Computed values

Rh₅Ni (P4/mmm) was studied in DFT-PBEsol, where its unit cell volume (6 atoms) equals 78.10 Å³.

Within DFT-PBEsol, Cd₃ZnTe₂Se₂ (C2) is found to have a volume of the conventional unit cell (16 atoms) of 467.4 Å³.

Within PET-MAD-S 1.6+D3(BJ) (machine-learned potential), tetragonal hafnium(IV) oxide is found to have a volume of the unit cell of 66.14 Å³ and a number of atoms in the cell of 6.

Within DFT (r2SCAN), Sr₃Cr₂O₈ (R-3m) is found to have a unit cell volume (hexagonal axes, Z = 3) of 539.8 Å³ and a volume per atom of 13.84 Å³.

Ge₂SbInS₅ (P3m1) was studied in rVV10, where its volume of the conventional unit cell equals 414.4 Å³ and its number of formula units Z equals 2.

Within PET-OMat-S (machine-learned potential), Cs₂AgCoF₆ (Fm-3m) is found to have a volume of the conventional unit cell of 704.5 Å³ and a number of formula units Z of 4.

Within DFT-PBEsol, ZrRuFeSn (F-43m) is found to have a volume of the unit cell (Z = 4) of 249.1 Å³ and a volume per atom of 15.57 Å³.

Within DFT-PBE, Li₃AlP₂ (Ibam) is found to have a unit cell volume (24 atoms) of 398.4 Å³.

NaLiAg₄Cl₆ (Cmmm) was studied in DFT (LDA), where its volume of the conventional unit cell (24 atoms) equals 456.4 Å³.

ThPdPH (P-6m2) was studied in DFT (r2SCAN), where its unit cell volume (Z = 1) equals 62.44 Å³ and its volume per atom equals 15.61 Å³.

Cs₂SnCdCl₆ (P4/mmm) was studied in MACE-MPA-0 (machine-learned potential), where its unit cell volume (Z = 1) equals 329.2 Å³.

BaPdZnAl (R3m) was studied in hybrid DFT (HSE06), where its volume of the unit cell (hexagonal axes, 12 atoms) equals 303.3 Å³.

Within PET-OMat-S (machine-learned potential), MgYAlSn₂ (P3m1) is found to have a volume of the conventional unit cell (5 atoms) of 132.6 Å³.

Within rVV10, SrOBr (C2/m) is found to have a unit cell volume (Z = 4) of 296.7 Å³.

Within r2SCANh, CdZn3Se2STe (Cm) is found to have a unit cell volume of 395.5 Å³ and a number of formula units Z of 2.

CsSbTe₄ (P2₁/c) was studied in r2SCAN+rVV10, where its unit-cell volume (Z = 4) equals 1016 Å³ and its volume per atom equals 42.33 Å³.

TiSiO4 (P-6m2) was studied in DFT-PBE, where its conventional cell volume equals 251.3 Å³ and its number of formula units Z equals 2.

Within DFT (LDA), GaAlBi₂ (P-4m2) is found to have a unit-cell volume (4 atoms) of 125.9 Å³.

Within PET-OMAD-S (machine-learned potential), low-temperature lithium orthoarsenate is found to have a cell volume V (16 atoms) of 169.0 Å³.

Within DFT (r2SCAN), Ti₆C₅O (C2/m) is found to have a unit cell volume of 242.4 Å³ and a number of formula units Z of 2.

wolframite-type ScNbO4 (P2/c) was studied in AM05, where its cell volume V equals 140.9 Å³ and its number of formula units Z equals 2.

Within r2SCAN+rVV10, Cd₄TeS₃ (Pmn2₁) is found to have a unit cell volume of 434.6 Å³ and a number of atoms in the cell of 16.

Within DFT (r2SCAN), Ba₃MgAu₃ (C2/m) is found to have a unit cell volume of 900.5 Å³ and a number of formula units Z of 4.

Within DFT-PBEsol, CrCo₃ (Pmmn) (remark: doubtful) is found to have a conventional cell volume (8 atoms) of 81.49 Å³ and a volume per atom of 10.19 Å³.